Computed values

Task: estimate the DFT-r2SCAN result for Na₃WN₃ (Cmc2₁).
Answer: unit cell volume 430.9 Å³, number of atoms in the cell 28 and volume per atom 15.39 Å³

Q: What does r2SCAN+rVV10 give for Na2CaSe2 (Ima2)?
A: The volume of the conventional unit cell (20 atoms) is 518.0 Å³.